Calculated properties

At the DFT-r2SCAN level, Bi2 Na1 O6 Ta1 [R3] (-3% biaxial strain in the (10-10) plane) shows a lowest optical phonon at the zone centre (negative if imaginary) of 75.48 cm⁻¹, a mean electronic relative permittivity of 5.131 and a long-wavelength refractive index (mean over directions) of 2.265.
At the PET-OMat-S (machine-learned potential) level, Ti2Ni6B [Fm-3m] shows a lowest optical phonon at the zone centre (negative if imaginary) of 101.5 cm⁻¹.
At the DFT-r2SCAN level, LaIrCuZn [R3m] shows a lowest optical phonon at the zone centre (negative if imaginary) of 67.89 cm⁻¹.
According to DFT-r2SCAN, Mg1 S1 [P6_3mc] has a lowest optical phonon at the zone centre (negative if imaginary) of 18.54 cm⁻¹, a mean electronic relative permittivity of 3.761, a long-wavelength refractive index (mean over directions) of 1.939 and a birefringence (extraordinary less ordinary index) of 0.002. As measured, Mg1 S1 (Fm-3m) has a refractive index of 2.271 (at 589 nm, 298 K). As measured, Mg1 S1 (rock-salt, Fm-3m) has an electronic permittivity of 5.11.
According to DFT-PBEsol, As1 Lu1 O6 Sr2 [C2/m] has a lowest optical phonon at the zone centre (negative if imaginary) of 45.83 cm⁻¹, a mean electronic relative permittivity of 4.263 and a long-wavelength refractive index (mean over directions) of 2.065.
According to SevenNet-0 (machine-learned potential), Cu1 In1 Ni2 [I4/mmm] has a lowest optical phonon at the zone centre (negative if imaginary) of 127.8 cm⁻¹.
According to DFT-PBEsol, Al4 N2 P1 Sb1 [P-4m2] has a lowest optical phonon at the zone centre (negative if imaginary) of 74.76 cm⁻¹.
At the DFT-PBEsol level, Sr2CN2O [R-3m] shows a lowest optical phonon at the zone centre (negative if imaginary) of 74.98 cm⁻¹, a mean electronic relative permittivity of 3.536, a long-wavelength refractive index (mean over directions) of 1.880 and a birefringence (extraordinary less ordinary index) of 0.286.